Calculated properties

crystal & space group & method & result \\
\hline
Mg2NiCuGe2 & Ibam & DFT-r2SCAN & per-atom electron population of the occupied Ge(4p) states 3.8; mean energy of the filled germanium 4p states measured from the Fermi level -3.19 eV \\
La10Y9S27 & C2/m & DFT-r2SCAN & per-atom electron population of the occupied La(5d) states 1.8; per-atom electron population of the occupied La(4f) states 0.2; mean energy of the filled lanthanum 4f states measured from the Fermi level -3.47 eV; per-atom electron population of the occupied Y(4d) states 1.8; per-atom electron population of the occupied S(3p) states 4.7; mean energy of the filled sulfur 3p states measured from the Fermi level -4.08 eV \\
Dy$_5$Si$_3$B & P6$_3$/mcm, #193 & DFT-r2SCAN & per-atom electron population of the occupied Dy(5d) states 2.1; mean energy of the filled dysprosium 5d states measured from the Fermi level -2.11 eV; per-atom electron population of the occupied Si(3p) states 3.1; mean energy of the filled silicon 3p states measured from the Fermi level -1.87 eV; per-atom electron population of the occupied B(2p) states 2.3; mean energy of the filled boron 2p states measured from the Fermi level -1.29 eV \\
Mg2Cu2Al3 & C2/m & DFT-r2SCAN & per-atom electron population of the occupied Cu(3d) states 9.7; mean energy of the filled copper 3d states measured from the Fermi level -4.13 eV; per-atom electron population of the occupied Al(3p) states 2.8; mean energy of the filled aluminum 3p states measured from the Fermi level -3.64 eV \\
Bi$_3$Te & Pmmn, #59 & r2SCAN+rVV10 & per-atom electron population of the occupied Bi(6s) states 1.9; mean energy of the filled bismuth 6s states measured from the Fermi level -11.02 eV; per-atom electron population of the occupied Bi(6p) states 3.0; mean energy of the filled bismuth 6p states measured from the Fermi level -2.91 eV; per-atom electron population of the occupied Te(5s) states 1.9; mean energy of the filled tellurium 5s states measured from the Fermi level -11.63 eV \\
HfZr$_2$NiPd$_3$As$_4$ & Pm, #6 & DFT-r2SCAN & per-atom electron population of the occupied Hf(5d) states 3.1; mean energy of the filled hafnium 5d states measured from the Fermi level -3.26 eV; per-atom electron population of the occupied Zr(4d) states 3.0; mean energy of the filled zirconium 4d states measured from the Fermi level -2.98 eV; per-atom electron population of the occupied Ni(3d) states 8.9; mean energy of the filled nickel 3d states measured from the Fermi level -2.06 eV \\
K$_3$NpCl$_7$ & Cm, #8 & r2SCAN+U & per-atom electron population of the occupied K(3p) states 6.0; DOS-weighted average of E − E$_{VBM}$ over occupied K 3p states -11.49 eV; per-atom electron population of the occupied Np(6d) states 2.1; per-atom electron population of the occupied Np(5f) states 3.7; DOS-weighted average of E − E$_{VBM}$ over occupied Np 5f states -0.96 eV; per-atom electron population of the occupied Cl(3p) states 5.5 \\
RuSeS & Pmn2$_1$, #31 & DFT-r2SCAN & per-atom electron population of the occupied Ru(4d) states 7.1; DOS-weighted average of E − E$_{VBM}$ over occupied Ru 4d states -2.18 eV; per-atom electron population of the occupied Se(4p) states 4.1; DOS-weighted average of E − E$_{VBM}$ over occupied Se 4p states -4.30 eV; per-atom electron population of the occupied S(3p) states 4.3; DOS-weighted average of E − E$_{VBM}$ over occupied S 3p states -4.54 eV \\
Mg$_4$In$_2$Ga$_5$ & P2/m, #10 & DFT-r2SCAN & per-atom electron population of the occupied In(5s) states 1.3; mean energy of the filled indium 5s states measured from the Fermi level -5.16 eV; per-atom electron population of the occupied In(5p) states 2.2; mean energy of the filled indium 5p states measured from the Fermi level -3.19 eV; per-atom electron population of the occupied Ga(4s) states 1.4; mean energy of the filled gallium 4s states measured from the Fermi level -5.97 eV \\
ZrGeF$_6$ & Cmme, #67 & r2SCAN+rVV10 & per-atom electron population of the occupied F(2p) states 5.5; DOS-weighted average of E − E$_{VBM}$ over occupied F 2p states -3.54 eV \\
CuAu3Te2 & R-3m & r2SCAN+rVV10 & per-atom electron population of the occupied Cu(3d) states 9.8; DOS-weighted average of E − E$_{VBM}$ over occupied Cu 3d states -1.76 eV; per-atom electron population of the occupied Au(5d) states 9.7; DOS-weighted average of E − E$_{VBM}$ over occupied Au 5d states -3.48 eV; per-atom electron population of the occupied Te(5s) states 1.8; DOS-weighted average of E − E$_{VBM}$ over occupied Te 5s states -11.38 eV \\
AgRhPuO$_6$ & C2/c, #15 & DFT-r2SCAN & per-atom electron population of the occupied Ag(4d) states 9.5; mean energy of the filled silver 4d states measured from the Fermi level -2.95 eV; per-atom electron population of the occupied Rh(4d) states 7.1; mean energy of the filled rhodium 4d states measured from the Fermi level -3.41 eV; per-atom electron population of the occupied Pu(6d) states 1.5; mean energy of the filled plutonium 6d states measured from the Fermi level -5.12 eV \\
Sr3MnAs3 & Pnma & r2SCAN+rVV10 & per-atom electron population of the occupied Mn(3d) states 5.4; mean energy of the filled manganese 3d states measured from the Fermi level -3.09 eV; per-atom electron population of the occupied As(4s) states 1.8; mean energy of the filled arsenic 4s states measured from the Fermi level -9.82 eV; per-atom electron population of the occupied As(4p) states 4.7; mean energy of the filled arsenic 4p states measured from the Fermi level -1.63 eV \\
La$_2$MgO$_4$ & Cmce, #64 & DFT-r2SCAN & per-atom electron population of the occupied La(5d) states 1.2; DOS-weighted average of E − E$_{VBM}$ over occupied La 5d states -2.04 eV; per-atom electron population of the occupied La(4f) states 0.2; DOS-weighted average of E − E$_{VBM}$ over occupied La 4f states -1.27 eV; per-atom electron population of the occupied O(2p) states 5.0; DOS-weighted average of E − E$_{VBM}$ over occupied O 2p states -1.51 eV \\
K$_4$U$_3$Si$_4$O$_{17}$ & C2/m, #12 & r2SCAN+U & per-atom electron population of the occupied K(3p) states 6.0; DOS-weighted average of E − E$_{VBM}$ over occupied K 3p states -14.35 eV; per-atom electron population of the occupied U(6d) states 1.5; DOS-weighted average of E − E$_{VBM}$ over occupied U 6d states -5.32 eV; per-atom electron population of the occupied U(5f) states 2.6; DOS-weighted average of E − E$_{VBM}$ over occupied U 5f states -2.33 eV \\
RhCs$_{2}$Cl$_{2}$F$_{4}$ & I4/mmm & DFT-r2SCAN & per-atom electron population of the occupied Cs(5p) states 6.0; DOS-weighted average of E − E$_{VBM}$ over occupied Cs 5p states -6.33 eV; per-atom electron population of the occupied Rh(4d) states 6.8; DOS-weighted average of E − E$_{VBM}$ over occupied Rh 4d states -3.25 eV; per-atom electron population of the occupied Cl(3p) states 5.5; DOS-weighted average of E − E$_{VBM}$ over occupied Cl 3p states -1.63 eV \\
EuAuIn$_4$ & Cmcm, #63 & DFT-r2SCAN & per-atom electron population of the occupied In(5s) states 1.1; mean energy of the filled indium 5s states measured from the Fermi level -5.58 eV; per-atom electron population of the occupied In(5p) states 2.0; mean energy of the filled indium 5p states measured from the Fermi level -3.29 eV \\
Hf$_2$ZrRu$_3$ & P$\bar{3}$m1, #164 & DFT-r2SCAN & per-atom electron population of the occupied Hf(5d) states 2.8; mean energy of the filled hafnium 5d states measured from the Fermi level -3.07 eV; per-atom electron population of the occupied Zr(4d) states 2.9; mean energy of the filled zirconium 4d states measured from the Fermi level -3.06 eV; per-atom electron population of the occupied Ru(4d) states 7.4; mean energy of the filled ruthenium 4d states measured from the Fermi level -2.89 eV \\
Ba2CoN2 & C2/m & DFT-r2SCAN & per-atom electron population of the occupied Ba(5p) states 5.9; DOS-weighted average of E − E$_{VBM}$ over occupied Ba 5p states -13.58 eV; per-atom electron population of the occupied Co(3d) states 7.4; DOS-weighted average of E − E$_{VBM}$ over occupied Co 3d states -2.80 eV; per-atom electron population of the occupied N(2p) states 4.5; DOS-weighted average of E − E$_{VBM}$ over occupied N 2p states -3.05 eV \\
YMg$_2$CuAu$_4$ & R$\bar{3}$m, #166 & DFT-r2SCAN & per-atom electron population of the occupied Y(4d) states 2.2; mean energy of the filled yttrium 4d states measured from the Fermi level -2.61 eV; per-atom electron population of the occupied Cu(3d) states 9.8; mean energy of the filled copper 3d states measured from the Fermi level -2.54 eV; per-atom electron population of the occupied Au(5d) states 9.7; mean energy of the filled gold 5d states measured from the Fermi level -5.03 eV \\
AgSb$_2$F$_{11}$ & I4/mcm, #140 & DFT-r2SCAN & per-atom electron population of the occupied Ag(4d) states 9.9; DOS-weighted average of E − E$_{VBM}$ over occupied Ag 4d states -0.24 eV; per-atom electron population of the occupied Sb(5s) states 0.6; DOS-weighted average of E − E$_{VBM}$ over occupied Sb 5s states -9.11 eV; per-atom electron population of the occupied Sb(5p) states 0.8; DOS-weighted average of E − E$_{VBM}$ over occupied Sb 5p states -5.74 eV \\
Zr$_2$FeSi & Amm2, #38 & DFT-r2SCAN & per-atom electron population of the occupied Zr(4d) states 3.1; mean energy of the filled zirconium 4d states measured from the Fermi level -1.90 eV; per-atom electron population of the occupied Fe(3d) states 6.8; mean energy of the filled iron 3d states measured from the Fermi level -2.17 eV; per-atom electron population of the occupied Si(3p) states 3.1; mean energy of the filled silicon 3p states measured from the Fermi level -2.90 eV \\
Co$_3$(P$_2$O$_7$)$_2$ & P$\bar{1}$, #2 & r2SCAN+U & per-atom electron population of the occupied Co(3d) states 6.9; DOS-weighted average of E − E$_{VBM}$ over occupied Co 3d states -4.35 eV; per-atom electron population of the occupied P(3p) states 1.1; DOS-weighted average of E − E$_{VBM}$ over occupied P 3p states -6.00 eV; per-atom electron population of the occupied O(2p) states 5.0; DOS-weighted average of E − E$_{VBM}$ over occupied O 2p states -3.64 eV \\
HfZr$_2$TaN$_4$ & P2/m, #10 & DFT-r2SCAN & per-atom electron population of the occupied N(2p) states 4.1; mean energy of the filled nitrogen 2p states measured from the Fermi level -5.91 eV \\